Q: What does r²SCAN give for the Ca_{Al}-B_{Al} complex in wurtzite aluminium nitride?
A: The binding energy of the complex (energy released on pairing) for B_{Al}^{+} + Ca_{Al}^{0} -> (B_{Al}-Ca_{Al})^{+} is 0.86 eV, the binding energy of the complex (energy released on pairing) for B_{Al}^{0} + Ca_{Al}^{0} -> (B_{Al}-Ca_{Al})^{0} is 0.84 eV and the binding energy of the complex (energy released on pairing) for B_{Al}^{0} + Ca_{Al}^{-} -> (B_{Al}-Ca_{Al})^{-} is 0.41 eV.

Q: What does r²SCAN give for the Pt_{Si}-Al_{Si} complex in diamond cubic elemental silicon?
A: The binding energy of the complex (energy released on pairing) for Al_{Si}^{-} + Pt_{Si}^{2+} -> (Al_{Si}-Pt_{Si})^{+} is 1.12 eV, the binding energy of the complex (energy released on pairing) for Al_{Si}^{-} + Pt_{Si}^{+} -> (Al_{Si}-Pt_{Si})^{0} is 0.85 eV and the binding energy of the complex (energy released on pairing) for Al_{Si}^{-} + Pt_{Si}^{0} -> (Al_{Si}-Pt_{Si})^{-} is 0.60 eV.

Q: What does r²SCAN give for the V_{Sn}-F_{O} complex in alpha-tin(II) oxide in P4/nmm?
A: The binding energy of the complex (energy released on pairing) for F_{O}^{+} + V_{Sn}^{2-} -> (F_{O}-V_{Sn})^{-} is 0.87 eV.

Task: estimate the HSE result for the H_{i}-Ga_{Zn} complex in wurtzite zinc monoxide.
Answer: binding energy of the complex (energy released on pairing) for Ga_{Zn}^{+} + H_{i}^{+} -> (Ga_{Zn}-H_{i})^{2+} -0.53 eV

Q: What does HSE give for the Sn_{Ge}-Ga_{Ge} complex in diamond-cubic germanium?
A: The binding energy of the complex (energy released on pairing) for Fermi energy at the valence band edge is -0.08 eV, the binding energy of the complex (energy released on pairing) for Fermi energy at mid-gap is -0.08 eV, the binding energy of the complex (energy released on pairing) for Fermi energy at the conduction band edge is -0.08 eV and the binding energy of the complex (energy released on pairing) for neutral defects is -0.08 eV.

Q: What does r²SCAN give for the F_{O}-F_{O} complex in α-beryllium monoxide (remark: F_O–F_O(-3) may not be converged)?
A: The binding energy of the complex (energy released on pairing) for F_{O}^{2-} + F_{O}^{-} -> (F_{O}-F_{O})^{3-} is 1.57 eV.

Q: What does HSE give for the H_{i}-Si_{Al} complex in zinc-blende aluminium arsenide?
A: The binding energy of the complex (energy released on pairing) for Fermi energy at the valence band edge is -0.35 eV, the binding energy of the complex (energy released on pairing) for Fermi energy at mid-gap is 0.68 eV, the binding energy of the complex (energy released on pairing) for Fermi energy at the conduction band edge is 0.68 eV and the binding energy of the complex (energy released on pairing) for neutral defects is 2.29 eV.

Q: What does r²SCAN give for the V_{Ga}-Cd_{Ga} complex in wurtzite gallium mononitride in P6_3mc (remark: Cd_Ga–v_Ga(-4) may not be converged; Cd_Ga–v_Ga can rearrange into a lower defect)?
A: The binding energy of the complex (energy released on pairing) for Cd_{Ga}^{-} + V_{Ga}^{3-} -> (Cd_{Ga}-V_{Ga})^{4-} is -1.34 eV.